DFT results

r²SCAN run on ThPa3Co4Sn4 (P-4m2) finished: net moment = 0.00 μB per formula unit
GGA-PBEsol run on La₂MnIr₂ (C2/m) finished: total magnetic moment per formula unit = 0.00 μB
GGA-PBE run on Co₂CuAl₂ (R3̄m) (remark: doubtful; another spin order may be lower) finished: net moment = 2.53 μB/formula unit
r²SCAN+U run on Ni2InRuO6 (R3) finished: net moment = 1.0 μB/formula unit
r²SCAN run on B1 LaN finished: net moment = 0.00 μB/formula unit
r²SCAN run on Rb₃Ni₂Se₄ (C2) (remark: the magnetic order is undecided) finished: magnetic moment = 1.00 μB/formula unit
r²SCAN run on Zr₈Pb₅C₆ (P6̄m2) finished: total spin moment = 0.00 μB/formula unit
LDA run on V₂MnFe (P4/mmm) finished: net magnetic moment = 0.45 μB per formula unit